Calculated properties

## I-42d MgGeAs$_2$(110) grown on P-4m2 AlGaAs$_2$(112) [zincblende (110)], fit 2
HSE06 results
remark: not checked against measurements
valence offset (film less substrate): -0.04 eV
conduction offset (film less substrate): -0.28 eV

## YNi$_3$B$_2$ (space group P6/mmm, #191)
r2SCAN results
width of hyperbolic range: 0.00 eV
mean interband ε2 from 800 to 2500 nm: 27

## Ni$_2$NbAl (space group P6$_3$/mmc, #194)
r2SCAN results
magnetisation: 0.032 T
spin polarisation at Fermi level: 45 %

## BaNdMn$_2$O$_6$ (space group P4/mmm, #123)
r²SCAN+U results
bulk modulus: 178 GPa

## SrAgZnGa$_2$ (space group I-4m2, #119)
r2SCAN results
volume: 21.1 Å³ per atom

## Al$_2$Te$_3$ (aluminium telluride) (space group Pmmn, #59), (001) surface
band alignment in G0W0 (on r²SCAN's bands) results
surface ionisation energy by G0W0 at the most stable face: 5.58 eV
surface electron affinity by G0W0: 3.85 eV

## LaMgPt$_2$Si$_2$ (space group P-3m1, #164)
r2SCAN results
interband ε2 (0.5 eV): 34
interband ε2 (0.75 eV): 32
interband ε2 (1 eV): 20
interband ε2 (1.25 eV): 15
interband ε2 (1.5 eV): 12
interband ε2 (2 eV): 9.9

## CrRhSe$_4$ (space group C2/m, #12)
r²SCAN+rVV10 results
volume: 19.8 Å³ per atom

## α-aluminium oxide (space group R-3c, #167), Hf substitutional on Al paired with a C substitutional on Al
r2SCAN results
remark: C_Al–Hf_Al(-2) has rearranged away from the named sites
metastable transition level above valence band (-1/-2): 5.14 eV

## Lu$_3$RuGa$_2$Zn$_3$ (space group P-62m, #189)
HSE06 results
volume: 19.2 Å³ per atom

## ErRh4B4 (erbium rhodium boride) (space group I41/acd)
r2SCAN results
mean interband ε2 from 800 to 2500 nm: 36

## V8Pt (space group I4/mmm)
r2SCAN results
states at the Fermi level: 0.99 per eV per atom

## Zr$_4$Ta$_2$C$_5$ (space group C2/m, #12), (131) surface
the study of adsorption in BEEF-vdW (on RPBE's structures) results
spread of the adsorption energy of CO over BEEF-vdW's ensemble: 0.36 eV

## SrRuGa (space group P4/nmm, #129)
r2SCAN results
volume: 23.8 Å³ per atom

## Ca$_4$Al$_2$Si$_2$O$_{11}$ (space group C2, #5), Li substitutional on Ca, 2a position with (x, y, z) = (0, 0, 0)
r²SCAN with HSE06 band edges results
remark: further charges may be stable
emission width at 300 K (electron capture at charge 0): 0.74 eV

## Al$_3$As$_2$Sb (space group Imm2, #44)
r2SCAN results
electron effective mass: 0.33 electron masses